Compound  Space group  Case  Method  Result
alpha-Ta5Si3  I4/mcm  at 600 K  r2SCAN  percentage ratio of third-order to harmonic forces under classical thermal sampling 16; % of heat-carrying phonon scattering from 4ph processes 7; 100 × κC/(κP + κC) 4
t-Se  -  at 300 K  r2SCAN+rVV10  percentage ratio of third-order to harmonic forces under classical thermal sampling 20; % of heat-carrying phonon scattering from 4ph processes 10; 100 × κC/(κP + κC) 2
KMgSb  P4/nmm  at 600 K  r2SCAN+rVV10  percentage ratio of third-order to harmonic forces under classical thermal sampling 29; % of heat-carrying phonon scattering from 4ph processes 17; 100 × κC/(κP + κC) 5
Cu3VTe3Se  R3m  at 300 K  r2SCAN  percentage ratio of third-order to harmonic forces under classical thermal sampling 20; % of heat-carrying phonon scattering from 4ph processes 10; 100 × κC/(κP + κC) 1
Sr5CaS6  C2/m  at 300 K  r2SCAN+rVV10  percentage ratio of third-order to harmonic forces under classical thermal sampling 17; % of heat-carrying phonon scattering from 4ph processes 6
ZnGeTeO6  P312  at 600 K  r2SCAN  percentage ratio of third-order to harmonic forces under classical thermal sampling 17; % of heat-carrying phonon scattering from 4ph processes 21; 100 × κC/(κP + κC) 12
NiMnTi2O6  R3  at 600 K  r2SCAN+U  percentage ratio of third-order to harmonic forces under classical thermal sampling 21; % of heat-carrying phonon scattering from 4ph processes 10; 100 × κC/(κP + κC) 18
MnTeSe4  C2/m  at 300 K  r2SCAN+rVV10  percentage ratio of third-order to harmonic forces under classical thermal sampling 19; % of heat-carrying phonon scattering from 4ph processes 7; 100 × κC/(κP + κC) 2
high-temperature monoclinic BiPO4  -  at 300 K  r2SCAN  percentage ratio of third-order to harmonic forces under classical thermal sampling 13; % of heat-carrying phonon scattering from 4ph processes 14; 100 × κC/(κP + κC) 7
NaAlH4  I4_1/a  at 300 K  r2SCAN  percentage ratio of third-order to harmonic forces under classical thermal sampling 21; % of heat-carrying phonon scattering from 4ph processes 20; 100 × κC/(κP + κC) 12
Na3Mg(CO3)(PO4)  P21/m  at 300 K  r2SCAN  percentage ratio of third-order to harmonic forces under classical thermal sampling 14
double perovskite Ba2MnMoO6  Fm-3m  at 300 K  r2SCAN+U  percentage ratio of third-order to harmonic forces under classical thermal sampling 17; % of heat-carrying phonon scattering from 4ph processes 14; 100 × κC/(κP + κC) 10
Na2ZnSiO4  Pc  at 300 K  r2SCAN  percentage ratio of third-order to harmonic forces under classical thermal sampling 17; % of heat-carrying phonon scattering from 4ph processes 11; 100 × κC/(κP + κC) 7
Sb2Si3O9  P63/m  at 300 K  r2SCAN+rVV10  percentage ratio of third-order to harmonic forces under classical thermal sampling 13; % of heat-carrying phonon scattering from 4ph processes 18; 100 × κC/(κP + κC) 13
Ca3Al2N4  Pnna  at 600 K  r2SCAN  percentage ratio of third-order to harmonic forces under classical thermal sampling 19; % of heat-carrying phonon scattering from 4ph processes 12; 100 × κC/(κP + κC) 38
YAl2N3  Cmc2_1  at 600 K  r2SCAN  percentage ratio of third-order to harmonic forces under classical thermal sampling 19; % of heat-carrying phonon scattering from 4ph processes 9; 100 × κC/(κP + κC) 5
ordered Ga0.5Al1.5O3  P-1  at 300 K  r2SCAN  percentage ratio of third-order to harmonic forces under classical thermal sampling 12; % of heat-carrying phonon scattering from 4ph processes 3; 100 × κC/(κP + κC) 3
Zr3Ni4Bi4  I-42m  at 600 K  r2SCAN  percentage ratio of third-order to harmonic forces under classical thermal sampling 19; % of heat-carrying phonon scattering from 4ph processes 6; 100 × κC/(κP + κC) 5
Li4Ca2MgSi2N6  C2/m  at 300 K  r2SCAN  percentage ratio of third-order to harmonic forces under classical thermal sampling 15; % of heat-carrying phonon scattering from 4ph processes 7; 100 × κC/(κP + κC) 7
CaBiO2Cl  P2_1/m  at 300 K  r2SCAN  percentage ratio of third-order to harmonic forces under classical thermal sampling 18; % of heat-carrying phonon scattering from 4ph processes 10; 100 × κC/(κP + κC) 6
α-Li5GaO4  -  at 300 K  r2SCAN  percentage ratio of third-order to harmonic forces under classical thermal sampling 20; % of heat-carrying phonon scattering from 4ph processes 3; 100 × κC/(κP + κC) 13
AgScP2O7  C2  at 300 K  r2SCAN  percentage ratio of third-order to harmonic forces under classical thermal sampling 14; 100 × κC/(κP + κC) 13
La2CuP2O  C2/m  at 600 K  r2SCAN  percentage ratio of third-order to harmonic forces under classical thermal sampling 25; % of heat-carrying phonon scattering from 4ph processes 8; 100 × κC/(κP + κC) 9
Ruddlesden-Popper Sr3Fe2O6  -  at 600 K  r2SCAN+U  percentage ratio of third-order to harmonic forces under classical thermal sampling 22; % of heat-carrying phonon scattering from 4ph processes 16; 100 × κC/(κP + κC) 21